Computed values

crystal	space group	functional	result
CdCaCs2P2	P-4m2, tetragonal	r²SCAN+rVV10	me* (∥ ab) 0.21 m_0; electron effective mass along the c axis 0.56 m_0
MgP2O6	C2/c	r2SCAN	effective mass of conduction electrons along a direction inclined 20° to the reciprocal lattice vector a* 0.49 m_0; electron m* (∥ b) 0.51 m_0; effective electron mass at 20° to the c direction 0.57 m_0
NpHICl	R3m, rhombohedral	r²SCAN+rVV10	me* (∥ ab) 14 m_0; electron effective mass along the c axis 31 m_0
Ba8Te4Se3S	R-3m, rhombohedral	r²SCAN+rVV10	me* (∥ ab) 0.41 m_0; electron effective mass along the c axis 0.43 m_0
Tl3Sr2BiO8	R3m	r2SCAN	me* (∥ ab) 0.72 m_0; electron effective mass along the c axis 0.73 m_0
CrSrTeO6	P-31c, trigonal	r2SCAN	me* (∥ ab) 32 m_0
LuBiO3	R3c	r2SCAN	me* (∥ ab) 0.83 m_0; electron effective mass along the c axis 0.67 m_0
HfRb2IBr5	I4mm, tetragonal	r²SCAN+rVV10	me* (∥ ab) 2.1 m_0; electron effective mass along the c axis 0.93 m_0
K4Ru2OCl10	I4/mmm	r²SCAN+rVV10	me* (∥ ab) 31 m_0; electron effective mass along the c axis 10 m_0
chalcopyrite AlGaAs2	-	r2SCAN	me* (∥ ab) 0.34 m_0; electron effective mass along the c axis 0.35 m_0
MnCa5P4	Cm, monoclinic	r2SCAN	electron m* (∥ b) 0.32 m_0; conduction-band effective mass at 29° from the normal to the (001) plane 1.1 m_0; effective mass of electrons at an angle of 5° to [10−1] 1.1 m_0
MnCs4As2Cl12	R-3m, rhombohedral	r²SCAN+U+rVV10	me* (∥ ab) 0.62 m_0; electron effective mass along the c axis 0.95 m_0
RbCsH2Cl4	I422, tetragonal	r²SCAN+rVV10	me* (∥ ab) 0.47 m_0; electron effective mass along the c axis 0.42 m_0
SrOHI	C2/m, monoclinic	r2SCAN	effective mass of electrons at an angle of 11° to [10−1] 0.35 m_0; conduction-band effective mass normal to that direction 0.33 m_0
AgS2O7	P-1, triclinic	r2SCAN	effective mass of electrons at an angle of 13° to [1−1−1] 1.4 m_0; effective mass of electrons at an angle of 18° to [1−11] 3.7 m_0; effective mass of electrons at an angle of 14° to [110] 30 m_0
MoCs4F7	C2/m, monoclinic	r²SCAN+U	electron m* (∥ b) 0.36 m_0